r2SCAN shifted to the HSE06 gap run on Rb3Al2(PO4)3 (space group Cmc21) finished: onset of direct absorption at 1 per μm = 7.30 eV, computed onset above band gap = 1.03 eV, onset of direct absorption at 10 per μm = 8.83 eV, direct absorption at 589 nm = 0.00 per μm, efficiency of an ideal solar cell 0.5 μm thick by direct absorption = 0.0 %
r2SCAN+rVV10 run on CaF2(111) covered by Sn(100) finished: spacing = 2.98 Å
r2SCAN+rVV10 with HSE06 band edges run on rhombohedral SnS2 (space group R-3m), Sn vacancy, Wyckoff position 6c at (0, 0, 0.44), growth conditions giving the defect its lowest formation energy finished: formation energy with Fermi level at valence band top (charge +4) = -1.50 eV, formation energy with Fermi level at valence band top (charge +1) = 1.30 eV, formation energy with Fermi level at valence band top (charge 0) = 2.24 eV, formation energy with Fermi level at valence band top (charge -1) = 5.00 eV, formation energy with Fermi level at valence band top (charge -2) = 6.66 eV, formation energy with Fermi level at valence band top (charge -3) = 9.09 eV
r2SCAN run on orthorhombic Y5Rh6In (space group Immm) finished: shear modulus = 41.4 GPa, Young's modulus = 112 GPa, Poisson ratio = 0.35, density = 8.46 g/cm³, hydrostatic bulk modulus = 123 GPa, universal anisotropy index = 0.02
r2SCAN+rVV10 run on hexagonal SrCu (space group P63/mmc) finished: percent change of axes for 1 percent of volume (a) = 0.24, percent change of axes for 1 percent of volume (c) = 0.53
r2SCAN+U run on orthorhombic NiGeO3 (space group Pmma) finished: bulk over shear modulus = 2.11, longitudinal sound speed = 4.97 km/s, transverse sound speed = 2.68 km/s, mean sound speed = 2.99 km/s, Debye temperature = 400 K, minimum lattice thermal conductivity = 1.2 W/(m K)
r2SCAN run on cubic Rb4SrCd3F12 (space group Im-3m) finished: energy above hull = 27 meV/atom, cohesive energy = 3.86 eV/atom, density = 4.56 g/cm³
r2SCAN+rVV10 run on trigonal CsKB2Br8 (space group P-3) finished: electron density of states mass = 3.6 m_e, effective density of conduction states at 300 K = 1.7e+20 per cm³, distance to the next conduction band = 0.01 eV, hole mass = 7.5 m_e, hole density of states mass = 13 m_e, effective density of valence states at 300 K = 1.2e+21 per cm³
r2SCAN+U run on Na3Mg2MoO6 (space group C2/m) finished: Neel temperature = 12 K, mean field temperature = 17 K, Curie Weiss temperature = 11 K, magnon bandwidth = 16 meV, fastest magnon speed = 2.3 km/s, slowest magnon speed = 0.87 km/s
r2SCAN+rVV10 with HSE06 band edges run on alpha-Bi2O2(SeO3) (space group Aem2), Bi vacancy, site 4c at 0.38 0.25 0.47 (remark: further charges may be stable) finished: transition level above valence band (+1/0) = 0.72 eV, transition level below conduction band (+1/0) = 3.33 eV, transition level above valence band (0/-3) = 1.25 eV, transition level below conduction band (0/-3) = 2.81 eV
r2SCAN+rVV10 shifted to the HSE06 gap run on monoclinic Sr2CaUP4 (space group P2/m) finished: refractive index at long wavelengths = 3.24, electronic permittivity = 10.5, refractive index at 589 nm = 3.70, birefringence at long wavelengths = 0.350, birefringence at 589 nm = 0.801, onset of direct absorption at 1 per μm = 1.07 eV
r2SCAN+rVV10 run on P63/mmc Mg(10-11) on I41/amd ScPO4(110), fit 2 (remark: this method failed a lab check: work of separation) finished: work of separation = 0.789 J/m²
HSE06 run on rutile TiO2 (space group P42/mnm), Al on Ti's site next to Mg on Ti's site (remark: sensitive to the host's soft mode; the host may rearrange around Al_Ti–Mg_Ti(+1)) finished: binding energy (positive if they attract) (Fermi level at the host's own trapped hole's level) = 0.72 eV
r2SCAN run on monoclinic La3Au2Ga4 (space group C2/m) finished: elastic constant (C46) = -6.3 GPa
r2SCAN+D3(BJ) run on monoclinic YLuGe2O7 (space group C2) finished: formation energy = -2.9 eV per atom
HSE06 run on luzonite-type Ga3AlAs4, Al-site Si finished: transition level above valence band (+1/0) = 1.66 eV, transition level below conduction band (+1/0) = 0.00 eV